Computed values

Formula  Space group  Case  Method  Remark  Result
Li4PdIrO6  C2  -  r2SCAN  -  volume magnetization μ_0M 0.11 T
ZrRhSi  Pnma  -  r2SCAN  -  minimum rhodium–silicon bond distance d_min 2.43 Å; minimum zirconium–silicon bond distance d_min 2.81 Å
TlHg3As2Cl3  Pbcm  -  r2SCAN+rVV10  -  avg. Bader charge (Tl) 0.72 e; avg. Bader charge (Hg) 0.41 e; avg. Bader charge (As) 0.02 e; avg. Bader charge (Cl) -0.66 e
2H-MoSeS  -  -  r2SCAN and r2SCAN+rVV10  -  high-frequency dielectric constant 12.4; lattice contribution to the permittivity ε_latt 0.24; refractive index 3.53; Δn 1.414; sub-bandgap reflectance 0.312; electronic polarizability 10.9 Å³ per formula unit
monoclinic AgZn(SeO₄)₂  C2/m, #12  -  r2SCAN shifted to the HSE06 gap  -  RI (long-wavelength limit) 2.03; high-frequency dielectric constant 4.12; RI at 589 nm 2.45; birefringence Δn at long wavelengths 0.200; optical birefringence at 589 nm 0.475; threshold energy for direct absorption of 1 per micrometer 1.98 eV
Mg2CuInS4  I-42m  -  LDA  -  bulk modulus B 71 GPa
rhombohedral Al₂Te₃  R3, #146  -  r2SCAN+rVV10  -  minimum aluminum–tellurium bond distance d_min 2.51 Å
marcasite FeTe₂  -  bromine replacing tellurium  r2SCAN with HSE06 band edges  -  number of singly occupied orbitals in the +1 charge state 0.00; number of singly occupied orbitals in the 0 charge state 1; number of singly occupied orbitals in the -1 charge state 0.00
rhombohedral Sc₂In₂AlN₅  R-3m, #166  -  PET-OMAD-S (machine-learned potential)  -  frequency of the lowest Γ-point optical mode (negative values denote imaginary frequencies) 90.77 cm⁻¹; average lattice thermal conductivity at 300 K 7.437 W m⁻¹ K⁻¹; basal-plane (⊥ c) lattice thermal conductivity at T = 300 K 8.032 W m⁻¹ K⁻¹; lattice thermal conductivity κ_L along c at 300 K 6.248 W m⁻¹ K⁻¹; average lattice thermal conductivity of the isotopically pure crystal at 300 K 7.443 W m⁻¹ K⁻¹
trigonal TaCrGaC  P-3m1, #164  -  r2SCAN  -  Neel temperature 725 K; mean-field transition temperature T_MF 1220 K; width of the magnon spectrum 420 meV
cubic Cs₂PbGeBr₆  Fm-3m, #225  -  r2SCAN+rVV10  -  mean atomic volume 36.7 A^3/atom
cubic YTiF₆  Fm-3m, #225  -  PBEsol  -  density of states within about 0.2 eV of the Fermi energy 0.881 states/eV per atom; spin polarisation near the Fermi level 100 %; maximum site-projected spin moment 0.877 μ_B
monoclinic Rb₃Sb₂Br₉  P2₁/c, #14  bromine vacancy defect, 4e Wyckoff site, (x, y, z) = (0.18, 0.7, 0.61)  r2SCAN+rVV10 with HSE06 band edges  -  zero-phonon line for electron capture in charge state +1 1.39 eV; classical NMP barrier (e⁻ capture, initial charge state +1) 0.05 eV
tetragonal Li₂AlF₅  P4/mmm, #123  -  PET-MAD-S 1.6+D3(BJ) (machine-learned potential)  -  frequency of the lowest Γ-point optical mode (negative values denote imaginary frequencies) -266.4 cm⁻¹
Pb5S2Se3  C2/m  neutral Cu interstitial, 30-atom cell, from the pure elements  HSE06  doubtful: it includes the strain energy of another functional's geometry  formation enthalpy 1.26 eV
Al8BiAs7  F-43m  -  r2SCAN  -  maximum directional lattice thermal conductivity at 300 K from the Boltzmann transport equation with r2SCAN 37.71 W m⁻¹ K⁻¹